DFT results

compound & space group & method & remark & result \\
\hline
YTaF$_{8}$ & No. 4 & r²SCAN+rVV10 & - & total magnetic moment per formula unit 0.00 μB \\
CsNa$_{2}$P & No. 59 & r²SCAN+rVV10 & - & total spin moment per formula unit 0.00 μB \\
MnRh$_{2}$Pd$_{6}$ & No. 12 & PBEsol & not the ground state & net magnetic moment per formula unit 3.50 μB \\
CoMnO2F2 & Cmmm & HSE06 & not the ground state & total magnetic moment 6.0 μB/formula unit \\
LiIn$_{2}$AsSe$_{2}$ & No. 119 & r²SCAN+rVV10 & - & net moment 0.00 μB per formula unit \\
HgCd24Be7O32 & Cm & HSE06 & - & total spin moment per formula unit 0.00 μB \\
Nd3CuSnS7 & P63 & HSE06 & 4f moments left out & net magnetic moment 0.00 μB/formula unit \\
α-BaZr(PO$_{4}$)$_{2}$ & - & r²SCAN+rVV10 & - & magnetic moment per formula unit 0.00 μB \\
CsTaN2 & I-42d & HSE06 & - & net magnetic moment 0.00 μB per formula unit \\
CeNi$_{2}$Al$_{3}$ & No. 191 & PBE0 & - & total spin moment 0.98 μB/formula unit \\
scheelite-type LiGdF$_{4}$ & - & revPBE+D3 & in its own antiferromagnetic order & net moment 0.00 μB/formula unit \\
NaRuBi$_{2}$O$_{6}$ & No. 14 & HSE06 & not the ground state & magnetic moment per formula unit 3.0 μB \\
La3Si2 & P4/mbm & r²SCAN & - & net moment 0.73 μB per formula unit \\
Rb$_{2}$Pb$_{2}$Te$_{3}$ & No. 199 & r²SCAN & - & magnetic moment per formula unit 0.00 μB \\
Sr3Al2O6 & R-3 & HSE06 & - & total magnetic moment 0.00 μB per formula unit \\
Co$_{2}$NiGaN & No. 123 & r²SCAN & - & net magnetic moment 2.06 μB/formula unit \\